Simulation summary

the Ca-In-Bi compound CaIn6Bi2 (space group C2/m) was studied in r2SCAN+rVV10, where its hyperbolic window width equals 0.00 eV and its mean imaginary part of the interband dielectric function from 800 to 2500 nm equals 69. Y6Rh5Au (space group Cmmm) was studied in r²SCAN, where its hyperbolic window width equals 0.00 eV and its mean imaginary part of the interband dielectric function from 800 to 2500 nm equals 31. the Mg-Au-Ga compound Mg5Au2Ga (space group Pbam) was studied in r²SCAN, where its hyperbolic window width equals 0.00 eV and its mean imaginary part of the interband dielectric function from 800 to 2500 nm equals 79. Hf4Ge2CN (space group P-3m1) was studied in r²SCAN, where its hyperbolic window width equals 0.00 eV and its mean imaginary part of the interband dielectric function from 800 to 2500 nm equals 28.